formula; symmetry; functional; result
Bi2TiO5; Cmcm; r2SCAN; "hydrostatic pressure coefficient of the energy gap -106 meV/GPa; calculated band gap volume deformation potential 7.36 eV; calculated dE_g^dir/d ln V 6.61 eV; hydrostatic bulk modulus 69.2 GPa"
monoclinic ordered Cd0.5Zn0.5Te; Cm, no. 8; r²SCAN+rVV10; "hydrostatic pressure coefficient of the energy gap 78.7 meV/GPa; calculated band gap volume deformation potential -3.65 eV; calculated dE_g^dir/d ln V -3.65 eV; hydrostatic bulk modulus 46.4 GPa"
triclinic Ag2KSbS3; P-1, no. 2; r2SCAN; "hydrostatic pressure coefficient of the energy gap -33.8 meV/GPa; calculated band gap volume deformation potential 0.89 eV; calculated dE_g^dir/d ln V 0.90 eV; hydrostatic bulk modulus 26.4 GPa"
triclinic RuCu2AgF8; P-1, no. 2; r2SCAN; "hydrostatic pressure coefficient of the energy gap -10.1 meV/GPa; calculated band gap volume deformation potential 0.46 eV; calculated dE_g^dir/d ln V 0.26 eV; d ln M/d ln V -0.05; hydrostatic bulk modulus 45.9 GPa"
monoclinic MnCuP2S6; C2, no. 5; r²SCAN+rVV10; "hydrostatic pressure coefficient of the energy gap -46.0 meV/GPa; calculated band gap volume deformation potential 1.20 eV; calculated dE_g^dir/d ln V 1.63 eV; d ln M/d ln V 0.26; hydrostatic bulk modulus 26.2 GPa"
triclinic O2BiF6; P-1, no. 2; r²SCAN+rVV10; "hydrostatic pressure coefficient of the energy gap 22.7 meV/GPa; calculated band gap volume deformation potential -0.43 eV; calculated dE_g^dir/d ln V -0.43 eV; d ln M/d ln V 0.12; hydrostatic bulk modulus 18.9 GPa"
monoclinic AlRb3O3; C2/m, no. 12; r2SCAN; "hydrostatic pressure coefficient of the energy gap 127 meV/GPa; calculated band gap volume deformation potential -5.16 eV; calculated dE_g^dir/d ln V -5.16 eV; hydrostatic bulk modulus 40.6 GPa"
trigonal AgMgAcP2; P3m1, no. 156; r2SCAN; "hydrostatic pressure coefficient of the energy gap -30.0 meV/GPa; calculated band gap volume deformation potential 2.15 eV; hydrostatic bulk modulus 71.8 GPa"